DFT results

1. GaSF in P3m1, at 1 GPa: QSGW theoretical bandgap energy 6.18 eV